Calculated properties

Formula  Symmetry  Theory  Remark  B/G  Longitudinal speed of sound [km s⁻¹]  Transverse sound velocity [km s⁻¹]  Debye velocity [km s⁻¹]  Debye characteristic temperature [K]  Minimum phonon thermal conductivity [W/mK]
La-Ni-Cu-Al compound LaNiCuAl₅  Imm2, no. 44  r2SCAN  metallic, and in good metals electrons carry most of the heat  1.48  6.31  3.76  4.16  480  1.2
magnesium platinum germanide (MgPt₂Ge)  Cmcm, no. 63  r2SCAN  metallic, and in good metals electrons carry most of the heat  3.13  4.07  1.93  2.17  256  0.69
ScPtP  Pnma  r2SCAN  metallic, and in good metals electrons carry most of the heat  2.25  5.09  2.69  3.00  356  0.92
K2NiF4-type Cs₂CdCl₄  -  r2SCAN+rVV10  -  3.02  3.01  1.44  1.62  151  0.32
cobalt iron fluoride (CoFeF₆)  P1̄, no. 2  r2SCAN+U  -  0.96  4.18  2.76  3.02  389  1.0
Sc-Ti-Ni compound Sc₄TiNi₅  P4/mmm, no. 123  r2SCAN  metallic, and in good metals electrons carry most of the heat  2.63  5.74  2.88  3.23  389  1.0
Mo-Co-Rh compound Mo₂Co₃Rh₃  Pm, no. 6  r2SCAN  metallic, and in good metals electrons carry most of the heat  2.08  6.14  3.32  3.71  470  1.3
UCrB4  Pbam  r2SCAN  metallic, and in good metals electrons carry most of the heat  1.05  7.34  4.76  5.22  726  2.0
Ca₆Si₂ON  Fm3̄m, no. 225  r2SCAN  metallic, and in good metals electrons carry most of the heat  1.44  6.96  4.18  4.63  497  1.1
Ir6ZnAl5  Cmmm  r2SCAN  metallic, and in good metals electrons carry most of the heat  1.80  5.57  3.15  3.50  439  1.2
rubidium vanadium oxide (RbVO₃)  Pbcm, no. 57  r2SCAN  -  2.15  3.66  1.96  2.19  252  0.63
Sr2MnNbO6  I4/m  r2SCAN+U  -  1.96  6.89  3.79  4.23  543  1.5
CaAlSiH  P3m1  r2SCAN  -  1.37  7.09  4.32  4.77  547  1.3
calcium silver palladium oxide (CaAg₃Pd₄O₁₂)  Im3̄, no. 204  r2SCAN  metallic, and in good metals electrons carry most of the heat  3.52  6.09  2.76  3.12  414  1.3
Ca-Mg-Ag compound Ca₂Mg₅Ag₅  Pmmm, no. 47  r2SCAN  metallic, and in good metals electrons carry most of the heat  2.19  4.19  2.23  2.49  264  0.61
La-Ni-Al compound La₃Ni₃Al  Cmcm, no. 63  r2SCAN  metallic, and in good metals electrons carry most of the heat  8.54  3.28  1.04  1.19  127  0.39